First-principles data

At the DFT (PBE) level, Au4Pt (R-3m) shows a unit cell volume (hexagonal axes) of 261.2 Å³ and a number of formula units Z of 3. According to DFT (r2SCAN), NiZn (C2/m) has a cell volume V of 93.36 Å³ and a number of atoms in the cell of 8. At the PET-OMat-S (machine-learned potential) level, Ta4VS8 (Cm) shows a cell volume V of 479.2 Å³, a number of formula units Z of 2 and a volume per atom of 18.43 Å³. According to hybrid DFT (HSE06), InZr2 (I4/mmm) has a unit cell volume (Z = 2) of 135.5 Å³. At the DFT (r2SCAN) level, 3R-copper indium oxide shows a unit cell volume (hexagonal axes, Z = 3) of 164.0 Å³. According to DFT (r2SCAN), ordered Zn0.5Cd0.5S0.75Se0.25 (Pmm2) has a volume of the unit cell (8 atoms) of 184.0 Å³ and a volume per atom of 23.00 Å³. At the DFT (r2SCAN) level, Mg2HgZnSeTe3 (Pmm2) shows a unit cell volume of 248.8 Å³ and a number of formula units Z of 1. According to HSE03, GaSnTi4 (P-6m2) has a conventional cell volume (6 atoms) of 102.3 Å³. According to DFT-LDA, ZnCN2 (I-42d) has a unit cell volume of 401.0 Å³ and a number of formula units Z of 8. According to HSE06+D3(BJ), AlLa2SbTe6 (Cm) has a volume of the unit cell of 669.6 Å³ and a number of formula units Z of 2. At the DFT-LDA level, beta-gallium(II) selenide (P63/mmc) shows a unit-cell volume (8 atoms) of 191.1 Å³ and a volume per atom of 23.88 Å³. At the r²SCAN+D3 level, Cu3PS4 (Pmn21) shows a cell volume V (Z = 2) of 269.1 Å³. According to hybrid DFT (HSE06), CdGa8O48Se16Sr3 (P1) has a conventional cell volume of 1051 Å³, a number of atoms in the cell of 76 and a volume per atom of 13.83 Å³. According to r²SCAN+rVV10, rock-salt terbium monotelluride has a unit cell volume (8 atoms) of 231.0 Å³. According to rVV10, S4SnW (Cm) has a volume of the conventional unit cell (12 atoms) of 262.8 Å³. According to MACE-MPA-0 (machine-learned potential), Cs2K4Pd3PtRb2Te8 (P1) has a cell volume V of 726.4 Å³ and a number of atoms in the cell of 20.